Simulation summary

* scheelite-type lutetium arsenate: r2SCANh net magnetic moment per formula unit 0.00 μB
* tetragonal TaRu2 in I4/mmm: r2SCAN meta-GGA net magnetic moment per formula unit 0.00 μB
* 2H-copper scandium oxide: r2SCAN meta-GGA net magnetic moment per formula unit 0.00 μB
* monoclinic CaGe5P6Se17S in Pc: r2SCAN+rVV10 net magnetic moment per formula unit 0.00 μB
* monoclinic Ag(O2)F2 in C2/m: r2SCAN+rVV10 net magnetic moment per formula unit 0.00 μB
* GdNbSiN4 in Cc: r2SCAN meta-GGA net magnetic moment per formula unit 0.00 μB
* rhombohedral Cu2NiMoO6 in R3: DFT (PBEsol) (remark: another spin order may be lower) net magnetic moment per formula unit 3.48 μB
* tetragonal Sc4SiTe2 in I4/mcm: DFT (PBE) net magnetic moment per formula unit 1.73 μB
* cubic CoNi3H4 in Pm-3m: LDA (VWN) (remark: other calculations of this phase find no net moment) net magnetic moment per formula unit 0.77 μB
* LiNiBeSi in F-43m: r2SCAN+rVV10 net magnetic moment per formula unit 0.00 μB
* hexagonal UCuGe in P-6m2: DFT-LDA net magnetic moment per formula unit 2.21 μB
* alpha-zinc thioaluminate: HSE06 hybrid DFT net magnetic moment per formula unit 0.00 μB
* tetragonal YFe2CoC in P4/mmm: HLE17 (remark: another spin order may be lower) net magnetic moment per formula unit 5.92 μB
* hexagonal Eu2IF3 in P6_3/mmc: r2SCAN+rVV10 net magnetic moment per formula unit 14.00 μB
* corundum-type titanium sesquioxide in R-3c: HSEsol net magnetic moment per formula unit 0.00 μB
* monoclinic BiHfO3F in Pc: HSE06 hybrid DFT net magnetic moment per formula unit 0.00 μB